Compound & Symmetry & Method & Formation energy [eV/atom] \\
\hline
IrVGe & F$\bar{4}$3m, cubic & r²SCAN & -0.56 \\